crystalline PtW on an amorphous HfO$_{2}$ substrate, interfacial oxygen 7 nm⁻²
functional: DFT (r2SCAN)
remark: a learned potential made the glass
vacuum work function of the electrode cleaved from the insulator: 5.985 eV
unrelaxed work of adhesion: 2.585 J/m2

Na$_{3}$PuTe$_{6}$Ti$_{2}$ (C2/m, No. 12)
functional: hybrid DFT (HSE06)
calculated E$_{g}$^dir: 1.47 eV

wurtz-stannite Cu$_{2}$MgS$_{4}$Si
functional: DFT (r2SCAN)
c$_{V}$(298 K): 0.564 J/g·K

Cs$_{4}$O$_{12}$PbU$_{3}$ (Im-3m, No. 229)
functional: hybrid DFT (HSE06)
calculated energy gap: 3.72 eV